DFT (r2SCAN) gives CoV5 (Cmmm, No. 65) a worst-axis ρ0λ of 8.81 ×10⁻¹⁶ Ω m² and a degree of spin polarization of the current of -12 %.

r2SCAN and HSE06 gives Y3Gd5O12 (I212121, No. 24) an elastic modulus c11 of 211 GPa, an elastic modulus c12 of 110 GPa, an elastic modulus c13 of 110 GPa, an elastic modulus c22 of 213 GPa, an elastic modulus c23 of 110 GPa and an elastic modulus c33 of 213 GPa.

DFT (r2SCAN) predicts that Zn2LaPN4 (I-42m, No. 121) (remark: signs depend on the cell's orientation) has a 63 component of the linear electro-optic tensor r of 1.94 pm/V and a 41 component of the linear electro-optic tensor r of 1.39 pm/V.

DFT (r2SCAN) gives Am5CeN6 (C2/m, No. 12) an absolute value of the spin moment μS at the Ce site (SOC included) of 0.47 Bohr magnetons, an absolute value of the spin moment μS at the Am site (SOC included) of 5.41 Bohr magnetons, an absolute value of the spin moment μS at the N site (SOC included) of 0.27 Bohr magnetons and a net spin moment with SOC of 30.16 μB per formula unit.

DFT (LDA) gives Ga2ScYN4 (I-4m2, No. 119) an electron effective mass m* of 0.46 m_0.

hybrid DFT (HSE06) gives Al on Ti's site next to F on O's site in rutile TiO2 (P42/mnm) (remark: sensitive to the host's soft mode) an Eb (Fermi level at the host's own trapped hole's level, isolated defects minus complex) of 0.00 eV, an Eb (Fermi energy at mid-gap, isolated defects minus complex) of 0.13 eV, an Eb (Fermi level at the host's own trapped electron's level, isolated defects minus complex) of 0.09 eV and an Eb (neutral pair from neutral constituents, isolated defects minus complex) of 2.92 eV.

r2SCAN with HSE06 band edges gives an Y-site vacancy (V_Y) in strontium yttrium oxide (Cmcm, No. 63) a zero-phonon transition energy for electron capture by the q = -2 defect of 2.69 eV, a relaxation energy E_rel (electron capture, initial charge -2) of 1.09 eV, a mean phonon energy of the q → q − 1 electron-capture transition with q = -2 of 46 meV, a lower bound on the HR factor for electron capture at charge -2 of 23.7, a classical energy barrier to non-radiative electron capture by the defect in charge state -2 of 0.59 eV and a vertical emission energy for radiative electron capture by the -2 state of 1.60 eV.

DFT (r2SCAN) gives Ru3Ti2As2 (R3m, No. 160) (absolute temperature 300 K) a lattice thermal conductivity of 11 W/m·K, an isotope-pure lattice thermal conductivity (LTC) of 12 W/m·K, a κL at 100 nm grain size of 7.7 W/m·K, a thermal diffusivity α (lattice only) of 4.4 mm²/s, a CV/V of 2.53 MJ/(m³ K) and a heat-capacity-weighted anharmonic phonon linewidth as a percentage of frequency of 0.52.

hybrid DFT (HSE06) predicts that a neutral Ta-on-W antisite (Ta_W) (14-fold site) in W6Ta5Hf (C2/m, No. 12) (24-atom host supercell, chemical potentials taken from the elemental phases) (remark: doubtful: it includes the strain energy of another functional's geometry) has a defect formation energy of 0.11 eV.

DFT (r2SCAN) gives hafnon (hafnium silicate) an electron polaron level depth (E_CBM − ε_pol) of 1.33 eV and a self-trapping energy EST for electrons of 0.55 eV.

r2SCAN+D3(BJ) gives NbW3Se7Te (P3m1) (+3% uniaxial strain along [1-100], other dimensions held) an avg. NN distance rNN of 2.566 angstrom, a min. Nb–1NN distance of 2.557 angstrom and a distance from niobium to the furthest atom in its first coordination sphere of 2.783 angstrom.

r2SCAN+rVV10 gives C6H24Cl6N3Sb (P-1, No. 2) an E_hull of 38 meV atom⁻¹, an E_coh per atom of 3.67 eV/atom, a ρ_calc of 1.76 g/cm^3 and a formation energy E_f calculated with spin–orbit coupling (SOC) of -0.485 eV/atom.

DFT (r2SCAN) gives Au4Cu2Pd3 (C2/m, No. 12) (remark: metallic, and in good metals electrons carry most of the heat) a Pugh's ductility index (B/G) of 3.88, a longitudinal sound velocity vL of 3.87 km/s, a vt of 1.69 km/s, a vm of 1.91 km/s, a ΘD of 229 K and a theoretical minimum κL of 0.65 W/m·K.

r2SCAN+rVV10 gives ZnBa2SbN (P21/m, No. 11) a Sb 5p orbital occupancy per atom of 4.7, an occupied Sb 5p band centre relative to the VBM of -1.83 eV, a N 2p orbital occupancy per atom of 4.7 and an occupied N 2p band centre relative to the VBM of -1.65 eV.

r2SCAN+U+rVV10 predicts that TlMnVBr6 (C2) has a Mn magnetic moment of 4.54 Bohr magnetons and a V magnetic moment of 1.87 Bohr magnetons.

DFT (r2SCAN) gives Y2MgSi2 (P4/mbm) a r2SCAN electron-phonon resistivity at 300 K in the lowest-resistivity direction, including any SOC correction of 24.14 μΩ·cm.